Calculated properties

C13H10N2O8 (space group P-1, no. 2) | r2SCAN+rVV10 shifted to the HSE06 gap | long-wavelength limit of the optical refractive index n∞ 1.77 | electronic part of the relative permittivity (εel) 3.13 | n at 589 nm 1.82 | long-wavelength Δn 0.308 | birefringence Δn at 589 nm 0.351 | reciprocal dispersive power 21
CsRbTe5 (space group Cm, no. 8) | r2SCAN+rVV10 shifted to the HSE06 gap | long-wavelength limit of the optical refractive index n∞ 3.30 | electronic part of the relative permittivity (εel) 10.9 | n at 589 nm 3.89 | long-wavelength Δn 0.611 | birefringence Δn at 589 nm 2.738 | photon energy at which the direct absorption coefficient reaches 1 μm⁻¹ 1.30 eV
Ra3Fe2AmO9 (space group P-3m1, no. 164) | r2SCAN+U shifted to the HSE06 gap | long-wavelength limit of the optical refractive index n∞ 2.41 | electronic part of the relative permittivity (εel) 5.79 | n at 589 nm 2.42 | long-wavelength Δn 0.001 | birefringence Δn at 589 nm 0.511 | photon energy at which the direct absorption coefficient reaches 1 μm⁻¹ 1.89 eV
InSBr (space group P21/c) | r2SCAN+rVV10 shifted to the HSE06 gap | long-wavelength limit of the optical refractive index n∞ 2.25 | electronic part of the relative permittivity (εel) 5.04 | n at 589 nm 2.35 | long-wavelength Δn 0.130 | birefringence Δn at 589 nm 0.146 | reciprocal dispersive power 17
Cs4AmO6 (space group R-3c, no. 167) | r2SCAN shifted to the HSE06 gap | long-wavelength limit of the optical refractive index n∞ 1.95 | electronic part of the relative permittivity (εel) 3.81 | n at 589 nm 2.11 | long-wavelength Δn 0.014 | birefringence Δn at 589 nm 0.024 | photon energy at which the direct absorption coefficient reaches 1 μm⁻¹ 2.70 eV
Nb2S9 (space group P-1, no. 2) | r2SCAN+rVV10 shifted to the HSE06 gap | long-wavelength limit of the optical refractive index n∞ 2.68 | electronic part of the relative permittivity (εel) 7.16 | n at 589 nm 3.15 | long-wavelength Δn 0.285 | birefringence Δn at 589 nm 0.889 | photon energy at which the direct absorption coefficient reaches 1 μm⁻¹ 2.09 eV
NiInTeO6 (space group P42nm) | r2SCAN+U shifted to the HSE06 gap | long-wavelength limit of the optical refractive index n∞ 2.52 | electronic part of the relative permittivity (εel) 6.34 | n at 589 nm 2.86 | long-wavelength Δn 0.497 | birefringence Δn at 589 nm 0.870 | photon energy at which the direct absorption coefficient reaches 1 μm⁻¹ 1.76 eV
Cs3SrCd2Cl9 (space group P-3m1, no. 164) | r2SCAN+rVV10 shifted to the HSE06 gap | long-wavelength limit of the optical refractive index n∞ 1.72 | electronic part of the relative permittivity (εel) 2.96 | n at 589 nm 1.75 | long-wavelength Δn 0.001 | birefringence Δn at 589 nm 0.002 | reciprocal dispersive power 40
Tl2MnGeTe4 (space group I-42m, no. 121) | r2SCAN+rVV10 shifted to the HSE06 gap | long-wavelength limit of the optical refractive index n∞ 3.46 | electronic part of the relative permittivity (εel) 12.0 | n at 589 nm 4.14 | long-wavelength Δn 0.180 | birefringence Δn at 589 nm 0.190 | photon energy at which the direct absorption coefficient reaches 1 μm⁻¹ 1.19 eV
BiMnIn2S6 (space group P-1, no. 2) | r2SCAN shifted to the HSE06 gap | long-wavelength limit of the optical refractive index n∞ 3.06 | electronic part of the relative permittivity (εel) 9.39 | n at 589 nm 3.11 | long-wavelength Δn 0.286 | birefringence Δn at 589 nm 0.502 | photon energy at which the direct absorption coefficient reaches 1 μm⁻¹ 1.01 eV
manganese thiochromite (MnCr2S4) (space group C2/m, no. 12) | r2SCAN shifted to the HSE06 gap | long-wavelength limit of the optical refractive index n∞ 2.98 | electronic part of the relative permittivity (εel) 8.87 | n at 589 nm 3.53 | long-wavelength Δn 0.143 | birefringence Δn at 589 nm 0.382 | photon energy at which the direct absorption coefficient reaches 1 μm⁻¹ 2.20 eV
Ba2LuCrO6 (space group Fm-3m, no. 225) | r2SCAN+U shifted to the HSE06 gap | long-wavelength limit of the optical refractive index n∞ 2.58 | electronic part of the relative permittivity (εel) 6.68 | n at 589 nm 1.63 | photon energy at which the direct absorption coefficient reaches 1 μm⁻¹ 1.81 eV | calculated excess of the optical onset over the energy gap 0.00 eV | photon energy at which the direct absorption coefficient reaches 10 μm⁻¹ 1.81 eV